First-principles data

Crystal & Symmetry & Functional & Remark & Result \\
\hline
tetragonal NdIrP & I41md, #109 & PBEsol+SOC & other calculations of this phase find no net moment & total spin moment 3.12 μB per formula unit \\
hexagonal Zr5Si3N & P63/mcm, #193 & r²SCAN & - & total magnetic moment per formula unit 0.00 μB \\
monoclinic Cu2HgSiTe2S2 & C2, #5 & r²SCAN & - & net magnetic moment 0.00 μB per formula unit \\
hexagonal SrPd5 & P6/mmm, #191 & GGA-PBEsol & - & net magnetic moment 0.00 μB/formula unit \\
CaGd2TlN & P4/mmm & r²SCAN & - & total magnetic moment 0.02 μB per formula unit \\
monoclinic La4TiPS2 & P2/m, #10 & r2SCAN+D3(BJ) & another spin order may be lower & magnetic moment per formula unit 3.49 μB \\
tetragonal Ti3Co2Al & P4/mmm, #123 & r²SCAN & - & magnetic moment 2.81 μB/formula unit \\
monoclinic NiRhIr2Pt2 & P2/m, #10 & LDA & - & total spin moment 0.00 μB/formula unit \\
tetragonal KTiF4 & P4/mmm, #123 & HSE06+D3 & - & net magnetic moment per formula unit 0.00 μB \\
orthorhombic CuMnRhO4 & Imma, #74 & r2SCAN+rVV10 & - & total magnetic moment per formula unit 3.00 μB \\
monoclinic Mn3Fe9Co2Ni & Cm, #8 & GGA-PBEsol & doubtful; another spin order may be lower & net moment 2.01 μB per formula unit \\
tetragonal CsK4CuO3 & P4/mmm, #123 & GGA-PBE & - & net moment per formula unit 0.00 μB \\
tetragonal Co2Cu & I4/mcm, #140 & HSE & another spin order may be lower & magnetic moment 3.99 μB per formula unit \\
Ir2FeAl & P4/mmm & r²SCAN & - & total magnetic moment 0.00 μB/formula unit \\
monoclinic Zn5In2S8 & P2, #3 & r²SCAN & - & total magnetic moment 0.00 μB per formula unit \\
monoclinic Rb2V3F8 & C2/m, #12 & r2SCAN+U & - & magnetic moment 3.00 μB/formula unit \\
trigonal BeBr2 & P3m1, #156 & rev-vdW-DF2 & - & net moment per formula unit 0.00 μB \\
cubic Fr3FeF6 & Fm-3m, #225 & r²SCAN & other calculations of this phase find no net moment & magnetic moment 5.0 μB per formula unit \\
rhombohedral Li3Pt2F & R-3m, #166 & r2SCAN+rVV10 & - & total spin moment per formula unit 0.00 μB \\
monoclinic Y6As5Se & C2/m, #12 & r²SCAN & - & magnetic moment per formula unit 0.00 μB \\
NaB3O5 & P21/c & r2SCAN+rVV10 & - & magnetic moment 0.00 μB per formula unit \\
rhombohedral Cs4HgZnP2 & R-3m, #166 & HSE & - & total spin moment 0.00 μB per formula unit \\
orthorhombic HoPtAl2 & Cmcm, #63 & r²SCAN & 4f moments left out & net moment per formula unit 0.00 μB \\
orthorhombic Sr4AlRuO8 & Cmmm, #65 & r²SCAN & - & net moment 0.00 μB/formula unit \\